Computed values

Calculations on intermetallic In2Ga4Bi in P2/m with r2SCAN yield a bare plasma frequency ωpl of 8.02 eV, an rms band velocity at the Fermi level of 11.9 ×10⁵ m/s, a product of electrical resistivity ρ and carrier mean free path λ of 9.61 ×10⁻¹⁶ Ω m², a minimum unscreened plasma frequency of 5.78 eV, a largest intraband plasma frequency of 9.05 eV and a resistivity scaling figure of merit ρλ for the best axis of 7.68 ×10⁻¹⁶ Ω m².

With r2SCAN, we obtain for intermetallic TbRhIn5 in P4/mmm a bare plasma frequency ωpl of 4.87 eV, an rms band velocity at the Fermi level of 8.36 ×10⁵ m/s, a product of electrical resistivity ρ and carrier mean free path λ of 18.5 ×10⁻¹⁶ Ω m², a minimum unscreened plasma frequency of 3.86 eV, a largest intraband plasma frequency of 5.30 eV and a resistivity scaling figure of merit ρλ for the best axis of 15.8 ×10⁻¹⁶ Ω m².

With r2SCAN, we obtain for intermetallic CoNiZnAl in P4mm a bare plasma frequency ωpl of 4.40 eV, an rms band velocity at the Fermi level of 5.36 ×10⁵ m/s, a product of electrical resistivity ρ and carrier mean free path λ of 14.3 ×10⁻¹⁶ Ω m², a minimum unscreened plasma frequency of 3.59 eV, a largest intraband plasma frequency of 4.75 eV and a resistivity scaling figure of merit ρλ for the best axis of 11.8 ×10⁻¹⁶ Ω m².

With r2SCAN, we obtain for AlGaRh2Fe2Zr2 in P-4m2 a bare plasma frequency ωpl of 2.90 eV, an rms band velocity at the Fermi level of 3.61 ×10⁵ m/s, a product of electrical resistivity ρ and carrier mean free path λ of 22.7 ×10⁻¹⁶ Ω m², a minimum unscreened plasma frequency of 2.71 eV, a largest intraband plasma frequency of 3.26 eV and a resistivity scaling figure of merit ρλ for the best axis of 18.5 ×10⁻¹⁶ Ω m².

With r2SCAN, we obtain for intermetallic ThZr2Sn in Cmcm a bare plasma frequency ωpl of 2.42 eV, an rms band velocity at the Fermi level of 2.86 ×10⁵ m/s, a product of electrical resistivity ρ and carrier mean free path λ of 26.6 ×10⁻¹⁶ Ω m², a minimum unscreened plasma frequency of 1.81 eV, a largest intraband plasma frequency of 2.87 eV and a resistivity scaling figure of merit ρλ for the best axis of 18.5 ×10⁻¹⁶ Ω m².

Calculations on Ca2NiIr4Ge3 in P-4m2 with r2SCAN yield a bare plasma frequency ωpl of 2.70 eV, an rms band velocity at the Fermi level of 3.58 ×10⁵ m/s, a product of electrical resistivity ρ and carrier mean free path λ of 26.4 ×10⁻¹⁶ Ω m², a minimum unscreened plasma frequency of 2.28 eV, a largest intraband plasma frequency of 2.89 eV and a resistivity scaling figure of merit ρλ for the best axis of 24.8 ×10⁻¹⁶ Ω m².

Calculations on NbO-type molybdenum mononitride with r2SCAN yield a bare plasma frequency ωpl of 5.29 eV, an rms band velocity at the Fermi level of 5.66 ×10⁵ m/s and a product of electrical resistivity ρ and carrier mean free path λ of 10.2 ×10⁻¹⁶ Ω m².

Calculations on Cu2Zn3 in P-3m1 with r2SCAN yield a bare plasma frequency ωpl of 8.44 eV, an rms band velocity at the Fermi level of 10.7 ×10⁵ m/s, a product of electrical resistivity ρ and carrier mean free path λ of 7.74 ×10⁻¹⁶ Ω m², a minimum unscreened plasma frequency of 8.20 eV, a largest intraband plasma frequency of 8.56 eV and a resistivity scaling figure of merit ρλ for the best axis of 7.71 ×10⁻¹⁶ Ω m².

Calculations on Pd2BaGeSe4 in I-42m with r2SCAN+rVV10 yield a bare plasma frequency ωpl of 1.87 eV, an rms band velocity at the Fermi level of 4.02 ×10⁵ m/s, a product of electrical resistivity ρ and carrier mean free path λ of 58.3 ×10⁻¹⁶ Ω m², a minimum unscreened plasma frequency of 1.65 eV, a largest intraband plasma frequency of 1.97 eV and a resistivity scaling figure of merit ρλ for the best axis of 54.1 ×10⁻¹⁶ Ω m².

Calculations on intermetallic CeCuAl in P-62m with r2SCAN yield a bare plasma frequency ωpl of 1.27 eV, an rms band velocity at the Fermi level of 1.08 ×10⁵ m/s, a product of electrical resistivity ρ and carrier mean free path λ of 39.4 ×10⁻¹⁶ Ω m², a minimum unscreened plasma frequency of 1.05 eV, a largest intraband plasma frequency of 1.61 eV and a resistivity scaling figure of merit ρλ for the best axis of 25.6 ×10⁻¹⁶ Ω m².

Calculations on CaLaAl2Si2 in P-3m1 with r2SCAN yield a bare plasma frequency ωpl of 3.45 eV, an rms band velocity at the Fermi level of 4.94 ×10⁵ m/s, a product of electrical resistivity ρ and carrier mean free path λ of 22.1 ×10⁻¹⁶ Ω m², a minimum unscreened plasma frequency of 3.11 eV, a largest intraband plasma frequency of 3.61 eV and a resistivity scaling figure of merit ρλ for the best axis of 19.9 ×10⁻¹⁶ Ω m².

Calculations on intermetallic Ca2VIr3 in P6_3/mmc with r2SCAN yield a bare plasma frequency ωpl of 3.67 eV, an rms band velocity at the Fermi level of 3.89 ×10⁵ m/s, a product of electrical resistivity ρ and carrier mean free path λ of 16.7 ×10⁻¹⁶ Ω m², a minimum unscreened plasma frequency of 3.35 eV, a largest intraband plasma frequency of 4.24 eV and a resistivity scaling figure of merit ρλ for the best axis of 14.1 ×10⁻¹⁶ Ω m².

With r2SCAN, we obtain for intermetallic CaIn6Sn2 in P-3m1 a bare plasma frequency ωpl of 5.70 eV, an rms band velocity at the Fermi level of 8.84 ×10⁵ m/s, a product of electrical resistivity ρ and carrier mean free path λ of 15.1 ×10⁻¹⁶ Ω m², a minimum unscreened plasma frequency of 3.61 eV, a largest intraband plasma frequency of 6.49 eV and a resistivity scaling figure of merit ρλ for the best axis of 12.0 ×10⁻¹⁶ Ω m².

Calculations on intermetallic Ni5Zn in Pmmn with r2SCAN yield a bare plasma frequency ωpl of 4.92 eV, an rms band velocity at the Fermi level of 3.33 ×10⁵ m/s, a product of electrical resistivity ρ and carrier mean free path λ of 9.46 ×10⁻¹⁶ Ω m², a minimum unscreened plasma frequency of 4.45 eV, a largest intraband plasma frequency of 5.16 eV and a resistivity scaling figure of merit ρλ for the best axis of 8.83 ×10⁻¹⁶ Ω m².

Calculations on CaLa3Ge2 (calcium lanthanum germanide) in Pmc2_1 with r2SCAN yield a bare plasma frequency ωpl of 1.16 eV, an rms band velocity at the Fermi level of 1.82 ×10⁵ m/s, a product of electrical resistivity ρ and carrier mean free path λ of 74.2 ×10⁻¹⁶ Ω m², a minimum unscreened plasma frequency of 0.92 eV, a largest intraband plasma frequency of 1.26 eV and a resistivity scaling figure of merit ρλ for the best axis of 61.8 ×10⁻¹⁶ Ω m².

With r2SCAN, we obtain for intermetallic ZrMnRu2 in P4/mmm a bare plasma frequency ωpl of 4.92 eV, an rms band velocity at the Fermi level of 5.52 ×10⁵ m/s, a product of electrical resistivity ρ and carrier mean free path λ of 12.6 ×10⁻¹⁶ Ω m², a minimum unscreened plasma frequency of 4.76 eV, a largest intraband plasma frequency of 5.23 eV and a resistivity scaling figure of merit ρλ for the best axis of 11.4 ×10⁻¹⁶ Ω m².

Calculations on Fe6GeSi in P4/mmm with r2SCAN yield a bare plasma frequency ωpl of 5.90 eV, an rms band velocity at the Fermi level of 4.62 ×10⁵ m/s, a product of electrical resistivity ρ and carrier mean free path λ of 8.25 ×10⁻¹⁶ Ω m², a minimum unscreened plasma frequency of 5.81 eV, a largest intraband plasma frequency of 5.94 eV and a resistivity scaling figure of merit ρλ for the best axis of 7.27 ×10⁻¹⁶ Ω m².

Calculations on Ba3AgAu3 in Imm2 with r2SCAN yield a bare plasma frequency ωpl of 3.29 eV, an rms band velocity at the Fermi level of 4.47 ×10⁵ m/s, a product of electrical resistivity ρ and carrier mean free path λ of 22.9 ×10⁻¹⁶ Ω m², a minimum unscreened plasma frequency of 3.02 eV, a largest intraband plasma frequency of 3.68 eV and a resistivity scaling figure of merit ρλ for the best axis of 19.9 ×10⁻¹⁶ Ω m².

Calculations on intermetallic Sr2Rh4InGa3 in P-4m2 with r2SCAN yield a bare plasma frequency ωpl of 3.39 eV, an rms band velocity at the Fermi level of 4.64 ×10⁵ m/s, a product of electrical resistivity ρ and carrier mean free path λ of 21.1 ×10⁻¹⁶ Ω m², a minimum unscreened plasma frequency of 2.38 eV, a largest intraband plasma frequency of 3.79 eV and a resistivity scaling figure of merit ρλ for the best axis of 17.0 ×10⁻¹⁶ Ω m².

With r2SCAN, we obtain for ScCuAu4Zn2 in R-3m a bare plasma frequency ωpl of 5.67 eV, an rms band velocity at the Fermi level of 8.02 ×10⁵ m/s, a product of electrical resistivity ρ and carrier mean free path λ of 12.8 ×10⁻¹⁶ Ω m², a minimum unscreened plasma frequency of 4.21 eV, a largest intraband plasma frequency of 6.27 eV and a resistivity scaling figure of merit ρλ for the best axis of 10.5 ×10⁻¹⁶ Ω m².

Calculations on MgMnAu4Al2 in R-3m with r2SCAN yield a bare plasma frequency ωpl of 5.70 eV, an rms band velocity at the Fermi level of 8.84 ×10⁵ m/s, a product of electrical resistivity ρ and carrier mean free path λ of 14.3 ×10⁻¹⁶ Ω m², a minimum unscreened plasma frequency of 4.55 eV, a largest intraband plasma frequency of 6.20 eV and a resistivity scaling figure of merit ρλ for the best axis of 12.4 ×10⁻¹⁶ Ω m².

With r2SCAN, we obtain for Ba2ZnTaO6 (barium zinc tantalum oxide) in Fm-3m a bare plasma frequency ωpl of 2.36 eV, an rms band velocity at the Fermi level of 2.41 ×10⁵ m/s, a product of electrical resistivity ρ and carrier mean free path λ of 24.9 ×10⁻¹⁶ Ω m² and a spin polarization of the current of -99 %.

Calculations on Ti6CS2 in C2/m with r2SCAN yield a bare plasma frequency ωpl of 2.75 eV, an rms band velocity at the Fermi level of 2.58 ×10⁵ m/s, a product of electrical resistivity ρ and carrier mean free path λ of 17.7 ×10⁻¹⁶ Ω m², a minimum unscreened plasma frequency of 2.22 eV, a largest intraband plasma frequency of 3.24 eV and a resistivity scaling figure of merit ρλ for the best axis of 12.4 ×10⁻¹⁶ Ω m².

Calculations on intermetallic Ca2AgZn3 in Fmmm with r2SCAN yield a bare plasma frequency ωpl of 5.12 eV, an rms band velocity at the Fermi level of 7.22 ×10⁵ m/s, a product of electrical resistivity ρ and carrier mean free path λ of 14.8 ×10⁻¹⁶ Ω m², a minimum unscreened plasma frequency of 4.80 eV, a largest intraband plasma frequency of 5.28 eV and a resistivity scaling figure of merit ρλ for the best axis of 13.7 ×10⁻¹⁶ Ω m².